Calculated properties

monoclinic Ga3Al2P5 (Cm), Ga_Al^0 center (site 1 of 2), 30-site supercell; HSE06@PBE (remark: doubtful); computed largest gap near EF 2.218 eV
cubic MnN2O6 (Pa-3); DFT-PBE; computed largest gap near EF 1.276 eV; computed E_LUMO − E_HOMO 1.276 eV
trigonal Cd3ZnSe4 (P3m1); DFT-PBE; computed largest gap near EF 0.519 eV; computed E_LUMO − E_HOMO 0.519 eV